- Cu₂Pt₃O₈ (copper platinum oxide) (P1̄): DFT-r2SCAN net magnetic moment 0.00 μB per atom
- La₃Al₂Ge₄ (lanthanum aluminum germanide) (C2/m): DFT-r2SCAN field gradient Vzz (Al) -0.75 ×10²¹ V/m², field gradient's asymmetry (Al) 0.68, quadrupole coupling size (Al) 2.66 MHz, highest NQR line (Al) 0.740 MHz
- Ti3Mo (P4/nmm): DFT-r2SCAN (remark: doubtful: two programs disagree under PBEsol) lattice constant c 13.12 Å
- CaAlC (calcium aluminum carbide) (R3̄m): r2SCAN+rVV10 unscreened plasma energy of free electrons 2.31 eV, least unscreened plasma energy over polarisations 0.99 eV, lowest plasmon 15.49 eV, sunlight absorbed by an opaque piece 66 %, daylight through a 10 nm film 64 %, width of hyperbolic range 0.24 eV
- double perovskite Ba2YBiO6 (Fm-3m), holes: r2SCAN with spin–orbit coupling Seebeck coefficient at 600 K (doping 1e+18 per cm³) 817 μV/K, Seebeck coefficient at 600 K (doping 1e+19 per cm³) 619 μV/K, Seebeck coefficient at 600 K (doping 1e+20 per cm³) 421 μV/K, Seebeck coefficient at 600 K (doping 1e+21 per cm³) 224 μV/K
- C₂₆H₃₆Cd₂N₂S₆ (P1̄): r2SCAN+rVV10 bulk modulus 12 GPa
- Sc4GeSe2S (P2/m): DFT-PBEsol formation energy -1.61 eV per atom
- hafnium trisulphide (P2₁/m), H in an interstitial position (Hᵢ), at the defect's most favorable μ limit: r2SCAN+rVV10 with HSE06 band edges formation energy with Fermi level at valence band top (charge +1) 0.36 eV, formation energy with Fermi level at valence band top (charge 0) 1.90 eV, formation energy with Fermi level at valence band top (charge -1) 2.43 eV
- neodymium disulfide (P4/nmm): DFT-r2SCAN colour CIELAB (L*) 64, colour CIELAB (a*) 16, colour CIELAB (b*) 34, colour CIELAB (C*) 38
- distrontium divanadate (P1̄): DFT-r2SCAN mean phonon frequency (Sr) 132 cm-1, mean phonon frequency (V) 397 cm-1, mean phonon frequency (O) 426 cm-1
- intermetallic Y₂FeGa₆ (Fm3̄m): DFT-r2SCAN volume 18.1 Å³ per atom
- B₃BiCd₄O₁₀ (Cm): r2SCAN shifted to the HSE06 gap with spin–orbit coupling refractive index at long wavelengths 1.98, electronic permittivity 3.91, refractive index at 589 nm 2.03, birefringence at long wavelengths 0.043, birefringence at 589 nm 0.048, Abbe number 22
- C₁₂H₈O₁₀P₂W₂ (P1̄): DFT-HSE06 calculated least direct gap 3.63 eV, calculated band gap with spin-orbit coupling 3.52 eV, calculated least direct gap with spin-orbit coupling 3.59 eV
- LaNi₉Ge₄ (lanthanum nickel germanide) (I4/mcm): DFT-r2SCAN formation energy -0.39 eV per atom
- intermetallic LaMg₅Rh₆ (Cmmm): DFT-r2SCAN width of hyperbolic range 0.00 eV, mean interband ε2 from 800 to 2500 nm 40
- SrInAlTe₄ (strontium indium aluminum telluride) (P4/nbm), (100) surface plane, 8.2 Å slab: DFT-PBEsol surface ionization energy 5.56 eV
- RbK₂ReO₄ (rubidium potassium rhenium oxide) (I4̄): DFT-r2SCAN calculated smallest direct gap 2.531 eV
- intermetallic BaNiSn₆ (R3̄m): DFT-r2SCAN (remark: metallic, and in good metals electrons carry most of the heat) bulk over shear modulus 2.44, longitudinal sound speed 3.55 km/s, transverse sound speed 1.83 km/s, mean sound speed 2.04 km/s, Debye temperature 200 K, minimum lattice thermal conductivity 0.43 W/(m K)
- C₂₄H₃₁BN₉Tl (R3m): r2SCAN+rVV10 energy above hull 193 meV/atom, cohesive energy 4.75 eV/atom, density 1.72 g/cm³, formation energy with spin-orbit coupling -0.058 eV/atom
- Ca3MgAu4 (P4/mmm): DFT-r2SCAN field gradient Vzz (Mg) 0.53 ×10²¹ V/m², field gradient's asymmetry (Mg) 0.00, quadrupole coupling size (Mg) 2.54 MHz, highest NQR line (Mg) 0.763 MHz
- Rb2NaCoF6 (Immm): r2SCAN+U distance to the next valence band of its spin 0.02 eV
- Mo2P (P21/m): DFT-r2SCAN plasma frequency 3.80 eV, rms Fermi velocity 4.01 ×10⁵ m/s, resistivity times mean free path 14.6 ×10⁻¹⁶ Ω m², lowest plasma frequency 2.59 eV, highest plasma frequency 4.88 eV, resistivity times mean free path along best axis 9.17 ×10⁻¹⁶ Ω m²
- cupric sulfate (Pnma): DFT-HSE06 calculated least direct gap 3.94 eV
- HfZr2C3 (P-3m1): DFT-r2SCAN (remark: metallic, and in good metals electrons carry most of the heat) electronic thermal conductivity by Wiedemann Franz at 300 K 45 W/(m K), bulk over shear modulus 1.32, longitudinal sound speed 7.45 km/s, transverse sound speed 4.58 km/s, mean sound speed 5.05 km/s, Debye temperature 642 K, minimum lattice thermal conductivity 1.7 W/(m K)